DFT results

| Formula | Symmetry | Method | Volume of the conventional unit cell (hexagonal axes) [Å³] | Number of formula units Z |
|---|---|---|---|---|
| W7La6O30 | R-3, no. 148 | r2SCAN+U | 1699 | 3 |